Calculated properties

Tersoff (force field) run on zincite (ZnO) finished: conventional cell volume (4 atoms) = 47.17 Å³
r2SCAN+rVV10 run on Y₄TeS₂ (space group R3̄m, #166) finished: unit cell volume (hexagonal axes) = 533.4 Å³, number of atoms in the cell = 21
HSE06 run on Ag₂HgGeS₄ (space group I4̄2m, #121) finished: unit-cell volume = 373.0 Å³, number of formula units Z = 2
LDA run on BaAgZn₆ (space group P4/mmm, #123) finished: volume of the unit cell = 149.1 Å³, number of atoms in the cell = 8
PBEsol run on AgAlS₂ (space group P3m1, #156) finished: volume of the unit cell (Z = 1) = 71.50 Å³, volume per atom = 17.88 Å³
r2SCAN run on ScSe₂ (space group C2/m, #12) finished: cell volume (Z = 4) = 258.6 Å³
r2SCAN run on Ti6WAl5 (space group Cmmm) finished: unit cell volume (Z = 2) = 385.4 Å³
MS1 run on SrPtSn₂Si (space group I4mm, #107) finished: unit cell volume (Z = 2) = 232.6 Å³
HISS run on Sn3PbSe2Te2 (space group Fmm2) finished: unit cell volume (32 atoms) = 995.5 Å³
PBEsol run on V₃Cr₃Sb₂ (space group R32, #155) finished: unit cell volume (hexagonal axes) = 330.3 Å³, number of atoms in the cell = 24
PBEsol run on Mg₆O₅S (space group P2/m, #10) finished: unit cell volume (Z = 1) = 128.1 Å³
r2SCAN+U run on CaNi(SeO3)2 (space group C2/c) finished: unit cell volume (40 atoms) = 633.2 Å³, volume per atom = 15.83 Å³
SevenNet-l3i5 (machine-learned potential) run on PdSe (space group P6₃/mmc, #194) finished: volume of the conventional unit cell (4 atoms) = 75.87 Å³
revTPSS run on Heusler Co₂FeGe (space group Fm3̄m, #225) finished: unit-cell volume = 182.2 Å³, number of formula units Z = 4
SevenNet-0 (machine-learned potential) run on Ba₂LaTaO₆ (space group R3̄, #148) finished: cell volume V (hexagonal axes, Z = 3) = 498.0 Å³
SevenNet-0 (machine-learned potential) run on ilmenite-type ZnSiO₃ finished: conventional cell volume (hexagonal axes, Z = 6) = 280.8 Å³
r2SCAN+rVV10 run on RhAs3 (space group Im-3) finished: conventional cell volume = 608.6 Å³, number of atoms in the cell = 32
LDA run on Mo₅Al (space group P2/m, #10) finished: unit cell volume = 89.86 Å³, number of atoms in the cell = 6, volume per atom = 14.98 Å³
r2SCAN run on BaWCu₂ (space group Pmma, #51) finished: cell volume = 1838 Å³, number of formula units Z = 20
r2SCAN run on Sc₄Ir₃Tl₂ (space group Cmmm, #65) finished: volume of the unit cell = 350.1 Å³, number of formula units Z = 2
MACE-MPA-0 (machine-learned potential) run on Sr₂OTe (space group Cmcm, #63) finished: cell volume = 461.4 Å³, number of formula units Z = 4
HISS run on TaMoSi₂As₂ (space group P4mm, #99) finished: cell volume = 91.83 Å³, number of atoms in the cell = 6
PET-MAD-S 1.6 (machine-learned potential) run on TaNbN₂ (space group P6̄m2, #187) finished: unit cell volume = 42.54 Å³, number of formula units Z = 1, volume per atom = 10.63 Å³
r2SCAN+rVV10 run on Ba3HfNb4O15 (space group P4bm) finished: cell volume V (46 atoms) = 644.5 Å³